Computed values

vdW-DF3-opt2 gives Na2In2SiS6 (space group Cc) a formation energy from the elements of -0.88 eV atom⁻¹.
r2SCAN gives Ba2PdO2F2 (space group I4/mmm, #139) a formation energy from the elements of -2.77 eV atom⁻¹.
r2SCAN+SOC gives CuRu2PtZn (space group C2/c) (remark: doubtful: it includes the strain energy of another functional's geometry) a formation energy from the elements of 0.06 eV atom⁻¹.
HSE06 gives BaLa3 (space group P4/mmm, #123) (remark: doubtful: it includes the strain energy of another functional's geometry) a formation energy from the elements of 0.10 eV atom⁻¹.
r2SCAN predicts that YBiO4 (space group P21/c) has a formation energy from the elements of -2.16 eV atom⁻¹.
r2SCAN+rVV10 predicts that KNa3Ga4Te8 (space group Cc, #9) has a formation energy from the elements of -0.72 eV atom⁻¹.
r2SCAN gives SrCa2Ge (space group Cmcm) a formation energy from the elements of -0.46 eV atom⁻¹.
r2SCAN gives ScNiBN (space group P4/nmm, #129) a formation energy from the elements of -1.22 eV atom⁻¹.
r2SCAN predicts that Ag2Au4Ga (space group C2/m, #12) has a formation energy from the elements of -0.04 eV atom⁻¹.
r2SCAN predicts that Y2Pt3Al4Si (space group P-4m2, #115) has a formation energy from the elements of -1.04 eV atom⁻¹.
WC predicts that KZnBi (space group P4/nmm) has a formation energy from the elements of -0.26 eV atom⁻¹.
r2SCAN+rVV10 gives PdIn36Te17Se18 (space group P3m1, #156) a formation energy from the elements of -0.51 eV atom⁻¹.
r2SCAN+D3(BJ)-ATM predicts that LaCuZnGa2 (space group I-4m2, #119) has a formation energy from the elements of -0.54 eV atom⁻¹.
r2SCAN predicts that Ru2FeAl (space group Fm-3m) has a formation energy from the elements of -0.39 eV atom⁻¹.
r2SCAN gives Tm2Zn17 (space group R-3m, #166) a formation energy from the elements of -0.26 eV atom⁻¹.
r2SCAN predicts that Rb2In3 (space group I4/mmm, #139) has a formation energy from the elements of -0.27 eV atom⁻¹.